Simulation summary

Task: estimate the r2SCAN+U result for FeO9P3Tl (No. 1).
Answer: absolute local spin moment on Fe including SOC 3.51 Bohr magnetons

Task: estimate the r2SCAN+U shifted to the HSE06 gap result for CrLi2O8Tc3 (No. 160).
Answer: theoretical energy difference ΔE (absorption onset minus band gap) 0.28 eV, photon energy at which the direct absorption coefficient reaches 10 μm⁻¹ 1.10 eV, optical absorption coefficient for vertical transitions at a wavelength of 589 nm 5.1 per μm and maximum theoretical PV efficiency for a 0.5-micrometer-thick absorber (direct absorption only) 18.1 %

Task: estimate the r2SCAN+rVV10 result for monolayer ZrS3 on Ta(111) (remark: the sheet didn't stay whole).
Answer: unrelaxed work of adhesion 6.58 J/m², interfacial spacing 1.28 Å, contact work function 3.86 eV and ΔE_vac on adding the sheet 0.748 eV

Task: estimate the r2SCAN+rVV10 result for Ba6SeTe5 (No. 12) (300 K).
Answer: force from third-order IFCs as % of that from second-order IFCs at classical thermal displacements 20 and four-phonon scattering as a percentage of all scattering of heat-carrying phonons 14

Q: What does r2SCAN give for GeK (No. 142)?
A: The C11 is 29.7 GPa, the C12 is 10.7 GPa, the C13 is 11.3 GPa, the C33 is 33.7 GPa, the C44 is 11.8 GPa and the C66 is 11.6 GPa.

Q: What does HSE06 give for Cl6Na2TiTl (No. 1)?
A: The maximum magnitude of the atomic-sphere moment μ(Ti) is 0.83 Bohr magnetons.

Task: estimate the r2SCAN with HSE06 band edges result for tin at the bismuth position (Sn_Bi) in BiO8P2Y (No. 119) (optimal growth conditions for forming the defect) (remark: further charges may be stable).
Answer: ΔEf(q = +1) with the Fermi energy at the VBM -1.38 eV and ΔEf(q = -1) with the Fermi energy at the VBM 4.13 eV

Q: What does HSE06 give for InGaCrF6 (C2)?
A: The maximum magnitude of the atomic-sphere moment μ(Cr) is 3.16 Bohr magnetons.

Task: estimate the r2SCAN result for NbW (No. 131) (fixed WMo cell).
Answer: 300 K lattice-scattering resistivity in the basal plane 41.33 μΩ·cm, c-axis electron-phonon resistivity at 300 K 50.76 μΩ·cm, electron-phonon coupling constant λ 0.583 and electronic mean free path at T = 300 K 2.975 nm

Q: What does r2SCAN give for HfPt2Sc (No. 63)?
A: The N(EF) with SOC is 0.48 per eV per atom and the cohesive energy including spin-orbit coupling is 6.31 eV atom⁻¹.

Q: What does r2SCAN give for AlGeMg2Rh4 (No. 123)?
A: The mean interband ε″ (800–2500 nm) is 22.

Q: What does r2SCAN+rVV10 give for SrGa2Se4 (Cccm) (at 300 K)?
A: The lattice thermal conductivity κL is 2.7 W m-1 K-1, the isotope-pure lattice thermal conductivity (LTC) is 2.8 W m-1 K-1, the lattice thermal conductivity κL for 100 nm grains is 1.9 W m-1 K-1, the lattice heat diffusivity is 1.8 mm²/s, the volumetric heat capacity at constant volume is 1.48 MJ/(m³ K) and the heat-capacity-weighted anharmonic phonon linewidth as a percentage of frequency is 1.4.

Q: What does r2SCAN give for Cu2O9RhSr3 (No. 164)?
A: The rigidity modulus is 71.7 GPa, the Young's modulus is 186 GPa, the Poisson's ratio ν is 0.30, the crystal density is 6.03 g/cm³, the bulk modulus B is 152 GPa and the elastic anisotropy (universal index) is 0.11.

Task: estimate the HSE06 result for Br6MoRb (No. 15).
Answer: maximum magnitude of the atomic-sphere moment μ(Mo) 0.81 Bohr magnetons

Task: estimate the r2SCAN result for GeSnTe2 (P4/mmm) (+1.5% shear strain between [001] and [110]).
Answer: avg. NN distance rNN 3.090 Å, shortest Te–X distance (X in the first shell) 3.090 Å and longest Te bond length in the first coordination shell 3.091 Å

Q: What does r2SCAN give for ZrV2Ru3 (P4/mmm)?
A: The nearest-neighbour bond length d(V–Ru) is 2.50 Å and the nearest-neighbour bond length d(Zr–Ru) is 2.96 Å.

Task: estimate the r2SCAN result for B2CaS6Si (No. 1).
Answer: volume 18 Å3/atom

Q: What does PBEsol give for As4Cd2GeSi (No. 121)?
A: The elastic stiffness coefficient c33 is 96.52 GPa, the elastic stiffness coefficient c44 is 34.42 GPa, the maximum zone-centre phonon frequency ω_max of the modelled cell is 372.9 cm-1, the Voigt-Reuss-Hill Poisson ratio ν_VRH is 0.329, the longitudinal sound velocity vl (polycrystalline) is 4.195 km s⁻¹ and the vt (polycrystal) is 2.118 km s⁻¹.

Q: What does r2SCAN+U give for CoO6TiY2 (No. 14)?
A: The rigidity modulus is 81.8 GPa, the Young's modulus is 214 GPa, the Poisson's ratio ν is 0.31, the crystal density is 5.55 g/cm³, the bulk modulus B is 183 GPa and the elastic anisotropy (universal index) is 0.20.

Q: What does r2SCAN+rVV10 give for the orthorhombic Gd3NbO7(100)/cubic indium phosphide (110) interface?
A: The interfacial work of separation is 1.19 J/m² and the shortest interatomic distance across the interface is 2.08 Å.

Q: What does ωB97X give for CCdN2 (No. 166)?
A: The theoretical minimum direct band gap is 8.343 eV.

Q: What does r2SCAN give for B2Li3O6Y (No. 14) (600 K)?
A: The lattice thermal conductivity κL is 2.0 W m-1 K-1, the isotope-pure lattice thermal conductivity (LTC) is 2.0 W m-1 K-1, the lattice thermal conductivity κL for 100 nm grains is 1.8 W m-1 K-1, the lattice heat diffusivity is 0.57 mm²/s, the volumetric heat capacity at constant volume is 3.47 MJ/(m³ K) and the heat-capacity-weighted anharmonic phonon linewidth as a percentage of frequency is 5.2.

Q: What does r2SCAN give for Ba4O12Sn3Sr (No. 229)?
A: The average volume of barium atoms by Bader partitioning is 23.8 Å³, the average volume of strontium atoms by Bader partitioning is 14.1 Å³, the average volume of tin atoms by Bader partitioning is 9.8 Å³ and the average volume of oxygen atoms by Bader partitioning is 14.5 Å³.

Task: estimate the r2SCAN result for Mn10ScSi2 (No. 63).
Answer: Vzz at the Sc nucleus 1.26 ×10²¹ V/m², EFG asymmetry (Sc) 0.93, unsigned quadrupole coupling constant (QCC) of Sc 6.70 MHz, max. NQR freq. (Sc) 1.30 MHz, Vzz at the Si nucleus -3.31 ×10²¹ V/m² and EFG asymmetry (Si) 0.59